DFT results

Formula; Space group; Case; Theory; 4ph scattering rate Γ_4ph normalised by the total rate for heat-carrying modes at 300 K (BTE with r2SCAN force constants) [%]; Λ_50 at 300 K (phonon BTE, r2SCAN) [nm]
Rb₆Cd₈O₁₁; No. 14; temperature: 300; r2SCAN meta-GGA; 13; 8.2
LiNbO3-type ZnTiO₃; -; temperature: 300; r2SCAN meta-GGA; 11; 33.2